Calculated properties

According to r²SCAN, Ta2SiC (P63/mmc) has a magnetic moment of 0.00 μB/formula unit. According to GGA-PBE, Rb2IrF6 (P-3m1) (remark: other calculations of this phase find no net moment) has a magnetic moment of 1.00 μB/formula unit. At the r²SCAN level, AgPtAuO2 (P2/m) shows a magnetic moment per formula unit of 0.00 μB. At the DFT-LDA level, MnNiPdSe₆ (P312, no. 149) (remark: not the ground state) shows a net magnetic moment of 2.74 μB per formula unit.